Computed values

crystal  symmetry  case  theory  remark  top optical phonon [cm-1]
CdPb3S2Se2  R3m, No. 160  +1.2% shear strain between [11-20] and [1-100]  PET-MAD-S 1.6 (machine-learned potential)  without LO-TO splitting  240